| Compound | Space group | Functional | Result | experiment |
|---|---|---|---|---|
| CaAl2Se4 | No. 97 | DFT-PBEsol | lowest optical phonon at the zone centre (negative if imaginary) 58.71 cm⁻¹; mean electronic relative permittivity 6.412; mean lattice thermal conductivity at 300 K 1.877 W/(m K); lattice thermal conductivity across the c axis at 300 K 1.070 W/(m K); lattice thermal conductivity along the c axis at 300 K 3.491 W/(m K); mean lattice thermal conductivity at 300 K with a single isotope of each element 1.903 W/(m K) | - |
| Li2AgUCl8 | No. 2 | r2SCAN+U | electron mass (at 18° from the normal to the ab plane) 7.8 m_e; electron mass (at 8° from [1−10]) 33 m_e | - |
| LuCl3 | No. 148 | r2SCAN+rVV10 | energy of formation -2.6 eV per atom | LuCl3 (γ): formation enthalpy = -227.9 kcal/mol (298 K) |
| Fm-3m NaCl(110) on F-43m BAs(110) | - | r2SCAN+rVV10 | work of separation 0.298 J/m²; shortest distance across 1.92 Å; interface dipole -1.34 eV | - |